DFT results

## BaSrMnSe3 (Pnma, #62), (101) surface, Sr termination above 2 Se and BaSe
r2SCAN+rVV10 results
surface energy: 0.66 J/m2

## bismuth(0001)/1L-GaS
r2SCAN+rVV10 results
unrelaxed work of separation: 0.218 J/m²
spacing: 3.458 Å
work function of the contact: 4.027 eV
change of vacuum level on adding the sheet: -0.061 eV

## Sr2InRhO5 (Cmc21)
r2SCAN results
energy above hull: 114 meV/atom
cohesive energy: 4.94 eV/atom
density: 6.27 g/cm³

## C12H10N2O5 (P-1, #2)
r2SCAN+rVV10 results
electrons per atom (filled shells, N 2p): 2.7
band centre from the valence band top (filled shells, N 2p): -7.26 eV

## amorphous indium-germanium-selenium (17 at.% In, 23 at.% Ge and 60 at.% Se)
r2SCAN+rVV10 results
remark: a learned potential made the glass; this method failed its lab check; its conductivities tend to be low
Allen-Feldman thermal conductivity at 300 K: 0.185 W/(m K)
thermal diffusivity at 300 K: 0.132 mm²/s

## 1L-WSe2 channel with an amorphous Mg0.8Ga0.2O1.1 dielectric
r2SCAN with hybrid band edges results
remark: a learned potential made the glass; this method failed its lab check
electron barrier: 1.534 eV
hole barrier: 2.04 eV

## CaNb2O6 (C2/m)
r2SCAN results
vibrational free energy (50 K): 69 meV/atom
vibrational free energy (100 K): 67 meV/atom
vibrational free energy (200 K): 59 meV/atom
vibrational free energy (298 K): 42 meV/atom
vibrational free energy (600 K): -43 meV/atom
vibrational free energy (1000 K): -212 meV/atom

## Ag10Si3S11 (P-1), interstitial S, in the growth that favours it most
r2SCAN with HSE06 band edges results
formation energy with Fermi level at valence band top (charge 0): 0.64 eV
formation energy with Fermi level at valence band top (charge -2): 4.55 eV

## Mn2ZnN (Cmcm, #63)
r2SCAN results
resistivity times mean free path along worst axis: 51.4 ×10⁻¹⁶ Ω m²

## Ti5Ga2Al (I4/mmm, #139)
r2SCAN results
states at the Fermi level per eV per atom of its element (Ti 3d): 1.31
states at the Fermi level per eV per atom of its element (Ga 4s): 0.029
states at the Fermi level per eV per atom of its element (Ga 4p): 0.34
states at the Fermi level per eV per atom of its element (Al 3p): 0.40

## copper-tantalum-zirconium glass (57 at.% Cu, 37 at.% Ta and 6 at.% Zr)
r2SCAN results
remark: a learned potential made the glass; the alloy has partly unmixed
harmonic heat capacity (100 K): 0.158 J/(g K)
harmonic heat capacity (150 K): 0.191 J/(g K)
harmonic heat capacity (200 K): 0.206 J/(g K)
harmonic heat capacity (250 K): 0.214 J/(g K)
harmonic heat capacity (300 K): 0.219 J/(g K)
harmonic heat capacity (400 K): 0.223 J/(g K)

## CaV2O5 (Cmcm, #63)
r2SCAN+U results
electron density of states mass: 19 m_e
effective density of conduction states at 300 K: 2.1e+21 per cm³
distance to the next conduction band of its spin: 0.00 eV
hole mass: 7.5 m_e
hole density of states mass: 16 m_e
effective density of valence states at 300 K: 1.5e+21 per cm³

## C32H22F10N2O6 (P-1, #2), hydrogen-site vacancy (V_H), site multiplicity 2, Wyckoff letter i, coordinates 0.26, 0.74, 0.36
r2SCAN+rVV10 with HSE06 band edges results
remark: further charges may be stable
transition level above valence band (+1/0): 0.40 eV
transition level below conduction band (+1/0): 3.14 eV

## MoRh3Ga2 (P4/mmm)
r2SCAN results
elastic constant (C11): 401 GPa
elastic constant (C12): 119 GPa
elastic constant (C13): 208 GPa
elastic constant (C33): 288 GPa
elastic constant (C44): 133 GPa
elastic constant (C66): 97.6 GPa

## MoSeS (P-6m2, #187), 300 K
r2SCAN+rVV10 results
frequency below which heat is carried (50%): 86 cm-1
frequency below which heat is carried (90%): 150 cm-1

## Ca2Pt3CuAl4 (P-4m2, #115)
rev-vdW-DF2 results
density of states within about 0.4 eV of the Fermi level: 0.503 states/eV per atom

## CuNbF8 (P21/c, #14)
HSE06 results
theoretical band gap: 3.85 eV

## Sc12Co6Sn (Im-3)
r2SCAN results
mean Bader charge (Co): -1.91 e
mean Bader charge (Sn): -2.47 e

## alpha-SrCN2, (100) surface, N termination above C, from the bulk band edges
HSE06 results
surface ionization energy: 5.52 eV

## VW (Pm-3m), double counting: fixed, kelvin: 600
PBEsol+DMFT at 600 K with a fixed double counting results
magnetic ions' share of the states at the poorer edge of the gap by DMFT, taken as 0 if there is no gap or a wide band sets it: 0.00 %

## Zr4InBi (Cmmm, #65), +3% biaxial strain parallel to (100)
r2SCAN results
volume: 23.9 Å³/atom

## Ni2Pd4Te (P4/mmm), double counting: fixed, bands: r2scan, kelvin: 600
r2SCAN+DMFT at 600 K with a fixed double counting results
magnetic ions' share of the states at the poorer edge of the gap by DMFT, taken as 0 if there is no gap or a wide band sets it: 0.00 %

## Sr3Ga2P4 (C2/c, #15), antisite gallium on the phosphorus sublattice (Ga_P), Wyckoff position 8f (0.12, 0.32, 0.02)
HSE06 results
transition level above valence band (-1/-2): 1.45 eV
transition level below conduction band (-1/-2): 0.33 eV

## cubic yttrium hexaboride (110)/cubic sodium chloride (100)
r2SCAN+rVV10 results
shortest distance across: 2.73 Å
interface dipole: 0.488 eV